Simulation summary

r2SCAN+U predicts that the scandium chromium fluoride Sc<sub>2</sub>CrF<sub>8</sub> (No. 12) has a ⟨μ<sub>spin</sub>(Cr)⟩ including induced moments of 4 Bohr magnetons.
rSCAN gives the Cs-Rb-Au compound CsRb<sub>2</sub>Au<sub>3</sub> (No. 123) a hole effective mass m<sub>h</sub>* harmonically averaged over directions of 0.185 mₑ.
r2SCAN+rVV10 gives the magnesium plutonium chloride MgPuCl<sub>6</sub> (No. 12) an exfoliation energy per unit area of 12.5 meV/Å^2, an exfoliation energy of 61 meV atom⁻¹ and a monolayer ionization potential of 7.83 eV.
r2SCAN gives LiTlNbF6 (P-31c) a convex hull distance ΔE<sub>hull</sub> of 42 meV atom⁻¹, a cohesive energy E<sub>c</sub> of 4.67 eV atom⁻¹, a calculated density of 4.60 g/cm³ and a formation enthalpy with spin-orbit coupling of -2.944 eV atom⁻¹.